Computed values

Q: What does PET-MAD-S 1.6 (machine-learned potential) give for B1 PbSe?
A: The cell volume is 236.8 Å³, the number of atoms in the cell is 8 and the volume per atom is 29.60 Å³.

Task: estimate the MACE-MPA-0+D3(BJ) (machine-learned potential) result for triclinic In4TeSeS2 in P1.
Answer: unit cell volume 478.0 Å³, number of formula units Z 2 and volume per atom 29.87 Å³